Computed values

rubidium aluminum sulfide (RbAlS₃) (No. 9) by r2SCAN+rVV10 => bulk modulus 20 GPa